Q: What does DFT-r2SCAN give for Sc3As2S (Immm)?
A: The plasma frequency along the a axis is 4.2 eV, the plasma energy ħω_p in the b direction is 4.4 eV and the Drude plasma energy ħω_p in the c direction is 4.2 eV.

Q: What does DFT-r2SCAN give for Cd<sub>2</sub>PdPt (P4/mmm)?
A: The heat of formation is -0.43 eV per atom.

Q: What does r²SCAN and HSE06 give for Ag<sub>5</sub>CuF<sub>8</sub> (I-4)?
A: The C11 is 108 GPa, the C12 is 63.7 GPa, the C13 is 50.8 GPa, the C33 is 69.2 GPa, the C44 is 6.1 GPa and the C66 is 30.0 GPa.

Task: estimate the DFT-r2SCAN result for HfPd<sub>2</sub>Zr (P4/mmm).
Answer: dip position in the reflection spectrum 420 nm and reflectance at the dip 19 %

Q: What does HSE06+SOC give for Al0.25Ga0.75As0.4375Sb0.5625/AlAs0.125Sb0.875 on InAs(001)?
A: The conduction-band offset (second layer minus the first layer) is 0.553 eV, the valence-band offset (first layer minus the second layer) is 0.280 eV, the calculated band gap E<sub>g</sub> of the first layer is 0.664 eV and the calculated band gap E<sub>g</sub> of the second layer is 1.50 eV.

Task: estimate the r²SCAN+rVV10 result for GeTe<sub>8</sub>Ti<sub>4</sub> (R3m).
Answer: heat of formation -0.70 eV per atom

Q: What does r²SCAN+U give for olivine FePO4 (Pnma) (at 600 K)?
A: The phonon thermal conductivity is 4.1 W/(m K), the monoisotopic lattice thermal conductivity is 4.1 W/(m K), the lattice thermal conductivity including grain-boundary scattering (100 nm grains) is 3.1 W/(m K), the phonon thermal diffusivity D<sub>ph</sub> is 1.3 mm²/s, the constant-volume volumetric heat capacity ρc_v is 3.13 MJ/(m³ K) and the heat-capacity-weighted relative anharmonic linewidth (% of phonon frequency) is 3.6.

Q: What does r²SCAN+D4+SOC give for C<sub>2</sub>H<sub>12</sub>Al<sub>2</sub>N<sub>2</sub> (P2<sub>1</sub>/c)?
A: The conduction-band effective mass is 0.99 m_0.